PBEsol predicts that NiZrF6 [Fm-3m] ((001) in-plane biaxial strain of -0.75%) has a lowest optical phonon at the zone centre (negative if imaginary) of -53.73 cm⁻¹.

r2SCAN predicts that the Al 2p core level of AlTaO4 [C2/m] (reference: aluminium, in space group 225) has a binding energy from the valence band top of 71.76 eV, a binding energy shift of -0.94 eV, an initial state part of the shift of -3.20 eV and a screening part of the shift of 2.26 eV.

r2SCAN+rVV10 gives C12H18 [R-3] a calculated band gap of 4.18 eV.

r2SCAN+rVV10 gives La7BiBr12 [R-3m] a mean Bader charge (La) of 1.46 e, a mean Bader charge (Bi) of -1.44 e and a mean Bader charge (Br) of -0.73 e.

r2SCAN+U+rVV10 gives KNa2MnCl6 [P1] a net moment of 0.40 μB per atom.

r2SCAN gives Er2Rh3Si [R-3m] a resistivity at 300 K (a) of 39 μΩ cm and a resistivity at 300 K (c) of 15 μΩ cm.

r2SCAN gives V5B2As [I4/mcm] a colour CIELAB (L*) of 78, a colour CIELAB (a*) of 2, a colour CIELAB (b*) of 2 and a colour CIELAB (C*) of 3.

r2SCAN predicts that AcCoIO6 [P312] has an energy above hull of 22 meV/atom, a cohesive energy of 4.55 eV/atom, a density of 6.59 g/cm³ and a formation energy with spin-orbit coupling of -1.587 eV/atom.

r2SCAN+rVV10 with HSE06 band edges predicts that P63mc ZnO(0001)A on P-3m1 ZrSe2(0001) has a valence offset (film less substrate) of -1.89 eV and a conduction offset (film less substrate) of -0.215 eV.

HSE06 + SOC predicts that conduction-band electrons in cubic double perovskite barium bismuth oxide has a Seebeck coefficient at 300 K (doping 1e+18 per cm³) of -367 μV/K, a Seebeck coefficient at 300 K (doping 1e+19 per cm³) of -218 μV/K and a Seebeck coefficient at 300 K (doping 1e+20 per cm³) of -71 μV/K.

r2SCAN predicts that MgCoIn4 [I4/mcm] has a states at the Fermi level per eV per atom of its element (Co 3d) of 1.04, a states at the Fermi level per eV per atom of its element (In 5s) of 0.068 and a states at the Fermi level per eV per atom of its element (In 5p) of 0.38.

HSE12s predicts that In4Al2AsBi5 [P3m1] (fixed In4Al2AsSb5 cell) has a calculated band gap of 0.00 eV.

r2SCAN+U predicts that the (110) surface of Mg2MnF6 [P42/mnm] has a surface energy of 0.68 J/m².

HSE06 gives Pt2Ni3Si4 [P3m1] (remark: doubtful: it relaxed to a cell whose proportions differ from the given one's by over 8%) an energy of formation of -0.40 eV per atom.

r2SCAN predicts that BaLaCuO4 [I4mm] (at 300 K) has a median free path (heat carriers) of 31 nm, a median speed (heat carriers) of 2.9 km/s and a median lifetime (heat carriers) of 8.9 ps.

r2SCAN gives SrLa8Co2 [C2/m] an interband ε2 (0.5 eV) of 71, an interband ε2 (0.75 eV) of 51, an interband ε2 (1 eV) of 43, an interband ε2 (1.25 eV) of 36, an interband ε2 (1.5 eV) of 29 and an interband ε2 (2 eV) of 23.